DFT results

- Tb2O2S [P-3m1]: DFT-PBEsol conventional cell volume (Z = 1) 80.34 Å³, volume per atom 16.07 Å³
- L21 AgAuZn2: DFT (r2SCAN) conventional cell volume 248.0 Å³, number of formula units Z 4
- Ba3CuAu [C2/m]: r2SCAN+rVV10 conventional cell volume (Z = 4) 797.8 Å³, volume per atom 39.89 Å³
- L12 PtAu3 [Pm-3m]: EAM (force field) conventional cell volume 65.73 Å³, number of formula units Z 1
- ScBO3 [C2/c]: DFT (r2SCAN) conventional cell volume (Z = 12) 621.6 Å³
- Cs5V2Cl12 [P-1]: r2SCAN+U+rVV10 conventional cell volume 699.0 Å³, number of formula units Z 1
- alpha-quartz SiO2 [P3221]: non-SCC DFTB (tight binding) conventional cell volume 110.7 Å³, number of atoms in the cell 9
- Cs4ZnCdSb2H2 [Pm]: PET-OMat-S (machine-learned potential) conventional cell volume 388.8 Å³, number of formula units Z 1
- GeBi2S2Te2 [Imm2]: DFT-PBEsol conventional cell volume (Z = 2) 405.5 Å³
- Ba2CuAu [R3m]: rev-vdW-DF2 conventional cell volume (hexagonal axes) 452.1 Å³, number of formula units Z 3, volume per atom 37.67 Å³
- Ca2ScRuO6 [C2/m]: DFT (r2SCAN) conventional cell volume (20 atoms) 240.3 Å³
- HfZrSe4 [I41/a]: DFT-PBE conventional cell volume 585.2 Å³, number of formula units Z 4
- Ni2Mo2Si3Ge [P4mm]: AM05 conventional cell volume 101.8 Å³, number of atoms in the cell 8, volume per atom 12.72 Å³
- 1T-SnSe2 [P-3m1]: PBE+D3(BJ) conventional cell volume 76.72 Å³, number of atoms in the cell 3
- MoPd5Si4 [P4/mmm]: MACE-MPA-0 (machine-learned potential) conventional cell volume 141.0 Å³, number of formula units Z 1, volume per atom 14.10 Å³
- HgIn2S4 [Fd-3m]: BLYP conventional cell volume (56 atoms) 1440 Å³, volume per atom 25.71 Å³